Compound  Symmetry  Theory  Remark  Result
In2PSb  R-3m  DFT-PBEsol  -  unit-cell volume (hexagonal axes) 285.5 Å³; number of formula units Z 3
SrBiI  I4/mmm  DFT-PBEsol  -  unit-cell volume (Z = 4) 409.7 Å³
Cu2CdGeSeTe3  Cm  DFT-PBEsol  -  unit-cell volume 424.2 Å³; number of atoms in the cell 16
Ge4SSe3  Pm  r²SCAN+rVV10  -  unit-cell volume (8 atoms) 184.4 Å³
NiVSb2  P63/mmc  DFT-HSE06  -  unit-cell volume 143.2 Å³; number of formula units Z 2; volume per atom 17.90 Å³
InZr3  I4/mmm  DFT-HSE06  -  unit-cell volume (Z = 2) 180.1 Å³
Rb2TiH5  P4/mmm  SevenNet-l3i5 (machine-learned potential)  -  unit-cell volume 164.6 Å³; number of atoms in the cell 8
CdInPSe  R3m  HISS  -  unit-cell volume (hexagonal axes) 320.3 Å³; number of atoms in the cell 12
CuInO2  P4mm  DFT-PBEsol  -  unit-cell volume (Z = 1) 48.22 Å³; volume per atom 12.06 Å³
RhGeAs  P21/c  DFT-r2SCAN  -  unit-cell volume 202.8 Å³; number of atoms in the cell 12
Zr2AuZn3  R-3m  DFT-PBEsol  -  unit-cell volume (hexagonal axes) 301.1 Å³; number of formula units Z 3
GdZn7Ni12O31N  P1  r²SCAN+U  -  unit-cell volume (Z = 1) 518.4 Å³
hexagonal LaH3O3  P63/m  PET-OMat-S (machine-learned potential)  -  unit-cell volume 145.6 Å³; number of formula units Z 2
YbPdIr  Imma  DFT-PBEsol  doubtful: two programs disagree under PBEsol  unit-cell volume (12 atoms) 211.8 Å³
Ta6IrRh  Pm-3  DFT-PBEsol  -  unit-cell volume 133.4 Å³; number of formula units Z 1
LiBaOH  P4/nmm  DFT-r2SCAN  -  unit-cell volume 116.2 Å³; number of formula units Z 2
NbAgNi4  F-43m  DFT-r2SCAN  -  unit-cell volume 298.2 Å³; number of atoms in the cell 24; volume per atom 12.43 Å³
BaIr8P4  I4/m  DFT-PBEsol  -  unit-cell volume 421.8 Å³; number of atoms in the cell 26
Ag2MnO2  C2/m  DFT-HSE06  -  unit-cell volume 134.2 Å³; number of formula units Z 2
HfSn2GeO8  Imm2  DFT-r2SCAN  -  unit-cell volume 276.5 Å³; number of atoms in the cell 24; volume per atom 11.52 Å³
Ga4Bi3N  Pm-3m  BEEF-vdW  -  unit-cell volume 199.3 Å³; number of atoms in the cell 8
Ba3Ag2  I4/mmm  DFT-r2SCAN  -  unit-cell volume 399.3 Å³; number of atoms in the cell 10
willemite-II Si3N4  I-43d  SevenNet-0+D3(BJ) (machine-learned potential)  -  unit-cell volume (28 atoms) 267.7 Å³
TiNb3Al20  P312  DFT-r2SCAN  -  unit-cell volume (Z = 1) 384.2 Å³
KCuS2  Cmcm  r²SCANh  -  unit-cell volume (Z = 4) 466.7 Å³; volume per atom 29.17 Å³
face-centered cubic Mo  -  PET-OMat-S (machine-learned potential)  -  unit-cell volume 63.87 Å³; number of atoms in the cell 4
3R-MoSeS  R3m  GFN1-xTB (tight binding)  doubtful: it relaxed to a cell whose proportions differ from the given one's by over 8%  unit-cell volume (hexagonal axes, 9 atoms) 167.7 Å³
orthorhombic OsB2  Pmmn  optPBE-vdW  -  unit-cell volume (6 atoms) 56.37 Å³
HgGaAlTe2SSe  P1  DFT-PBEsol  -  unit-cell volume (Z = 1) 193.5 Å³
Cd5HgS3Se3  Cm  DFT-PBEsol  -  unit-cell volume 638.5 Å³; number of atoms in the cell 24
Cu3Si2  R-3m  DFT-r2SCAN  -  unit-cell volume (hexagonal axes) 183.0 Å³; number of formula units Z 3
Ag2AuSn4  C2/m  DFT-r2SCAN  -  unit-cell volume (14 atoms) 338.4 Å³